Computed values

We ran r2SCAN+rVV10 on RbLi2NbS4 (rubidium lithium niobium sulfide) (space group I-42m, tetragonal) and found that its Bader partial charge averaged over Rb sites is 0.81 e, its Bader partial charge averaged over Li sites is 0.90 e, its Bader partial charge averaged over Nb sites is 1.98 e and its Bader partial charge averaged over S sites is -1.15 e.
We ran r2SCAN+rVV10 on calcium bismuthide (space group P-3m1, trigonal) and found that its Bader partial charge averaged over Ca sites is 1.38 e and its Bader partial charge averaged over Bi sites is -2.08 e.
When Li2ScGaBr6 (space group R3) is calculated with r2SCAN+rVV10, the Bader partial charge averaged over Li sites is 0.91 e, the Bader partial charge averaged over Sc sites is 1.92 e, the Bader partial charge averaged over Ga sites is 0.69 e and the Bader partial charge averaged over Br sites is -0.74 e.
We ran r2SCAN+rVV10 on Rb2LiHgBr5 (rubidium lithium mercury bromide) (space group Cmc21, orthorhombic) and found that its Bader partial charge averaged over Rb sites is 0.84 e, its Bader partial charge averaged over Li sites is 0.90 e, its Bader partial charge averaged over Hg sites is 0.77 e and its Bader partial charge averaged over Br sites is -0.67 e.
When intermetallic IrCu2Ga8 (space group C2/m, monoclinic) is calculated with r2SCAN, the Bader partial charge averaged over Ir sites is -1.33 e, the Bader partial charge averaged over Cu sites is -0.14 e and the Bader partial charge averaged over Ga sites is 0.20 e.
When intermetallic Hf4NbIr3 (space group I4/mmm, tetragonal) is calculated with r2SCAN, the Bader partial charge averaged over Hf sites is 1.52 e, the Bader partial charge averaged over Nb sites is -0.28 e and the Bader partial charge averaged over Ir sites is -1.93 e.
When Zn (space group R-3m) is calculated with r2SCAN, the Bader partial charge averaged over Zn sites is 0.00 e.
We ran r2SCAN+rVV10 on YScSe3 (yttrium scandium selenide) (space group C2, monoclinic) and found that its Bader partial charge averaged over Y sites is 1.94 e, its Bader partial charge averaged over Sc sites is 1.81 e and its Bader partial charge averaged over Se sites is -1.25 e.
When KAsP2O8 (space group R-3, rhombohedral) is calculated with r2SCAN, the Bader partial charge averaged over K sites is 0.91 e, the Bader partial charge averaged over As sites is 3.06 e, the Bader partial charge averaged over P sites is 3.88 e and the Bader partial charge averaged over O sites is -1.47 e.
We ran r2SCAN+rVV10 on RbLaBeSe3 (rubidium lanthanum beryllium selenide) (space group Cmcm, orthorhombic) and found that its Bader partial charge averaged over Rb sites is 0.82 e, its Bader partial charge averaged over La sites is 1.85 e, its Bader partial charge averaged over Be sites is 1.61 e and its Bader partial charge averaged over Se sites is -1.42 e.
When MgVO3 (space group Cmcm) is calculated with r2SCAN+U, the Bader partial charge averaged over V sites is 2.14 e and the Bader partial charge averaged over O sites is -1.30 e.
When intermetallic Fe7Al12 (space group P-1, triclinic) is calculated with r2SCAN, the Bader partial charge averaged over Fe sites is -2.19 e and the Bader partial charge averaged over Al sites is 1.28 e.
When C7H9CuNO7P2 (space group P-1, triclinic) is calculated with r2SCAN+rVV10, the Bader partial charge averaged over N sites is -1.35 e, the Bader partial charge averaged over H sites is 0.29 e, the Bader partial charge averaged over Cu sites is 1.23 e, the Bader partial charge averaged over C sites is 0.05 e, the Bader partial charge averaged over P sites is 3.60 e and the Bader partial charge averaged over O sites is -1.43 e.
We ran r2SCAN+rVV10 on Rb2K2HgAs2 (rubidium potassium mercury arsenide) (space group R-3m, rhombohedral) and found that its Bader partial charge averaged over Rb sites is 0.72 e, its Bader partial charge averaged over K sites is 0.76 e, its Bader partial charge averaged over Hg sites is -0.41 e and its Bader partial charge averaged over As sites is -1.28 e.
When Rb2Cd3Sn2S8 (rubidium cadmium tin sulfide) (space group P-1, triclinic) is calculated with r2SCAN+rVV10, the Bader partial charge averaged over Rb sites is 0.85 e, the Bader partial charge averaged over Cd sites is 0.90 e, the Bader partial charge averaged over Sn sites is 1.57 e and the Bader partial charge averaged over S sites is -0.94 e.
When Rb3Sr2US6 (rubidium strontium uranium sulfide) (space group C2/m, monoclinic) is calculated with r2SCAN+rVV10, the Bader partial charge averaged over Rb sites is 0.80 e, the Bader partial charge averaged over Sr sites is 1.53 e, the Bader partial charge averaged over U sites is 2.21 e and the Bader partial charge averaged over S sites is -1.28 e.
When Co3MnS4 (space group P-43m) is calculated with r2SCAN, the Bader partial charge averaged over Co sites is 0.83 e, the Bader partial charge averaged over Mn sites is 1.02 e and the Bader partial charge averaged over S sites is -0.88 e.
We ran r2SCAN on Mg2Pt5ZnB2 (magnesium platinum zinc boride) (space group P4/mbm, tetragonal) and found that its Bader partial charge averaged over Mg sites is 1.67 e, its Bader partial charge averaged over Pt sites is -0.85 e, its Bader partial charge averaged over Zn sites is 0.53 e and its Bader partial charge averaged over B sites is 0.20 e.
When La2FePtN (lanthanum iron platinum nitride) (space group P4/mmm, tetragonal) is calculated with r2SCAN, the Bader partial charge averaged over La sites is 1.55 e, the Bader partial charge averaged over Fe sites is 0.27 e, the Bader partial charge averaged over Pt sites is -1.70 e and the Bader partial charge averaged over N sites is -1.66 e.
When Mg2WCo5B2 (magnesium tungsten cobalt boride) (space group P4/mbm, tetragonal) is calculated with r2SCAN, the Bader partial charge averaged over Mg sites is 1.62 e, the Bader partial charge averaged over W sites is 0.28 e, the Bader partial charge averaged over Co sites is -0.50 e and the Bader partial charge averaged over B sites is -0.51 e.
We ran r2SCAN on intermetallic TaW (space group P4/nmm, tetragonal) and found that its Bader partial charge averaged over Ta sites is 0.38 e and its Bader partial charge averaged over W sites is -0.38 e.
When HoWB4 (space group Pbam) is calculated with r2SCAN, the Bader partial charge averaged over Ho sites is 1.68 e, the Bader partial charge averaged over W sites is 0.80 e and the Bader partial charge averaged over B sites is -0.62 e.
We ran r2SCAN on Co2Pd (space group I4/mmm) and found that its Bader partial charge averaged over Co sites is 0.23 e and its Bader partial charge averaged over Pd sites is -0.46 e.
When Ba4LaZr3O12 (barium lanthanum zirconium oxide) (space group Im-3m, cubic) is calculated with r2SCAN, the Bader partial charge averaged over Ba sites is 1.59 e, the Bader partial charge averaged over La sites is 2.08 e, the Bader partial charge averaged over Zr sites is 2.63 e and the Bader partial charge averaged over O sites is -1.36 e.